Within DFT (r2SCAN), a (010) slab of Ac5InAs4 [Cmcm, #63] (remark: on the Ac side of (010), next to Ac and In) is found to have an energy of H2's fragments side by side in r2SCAN of -0.10 eV.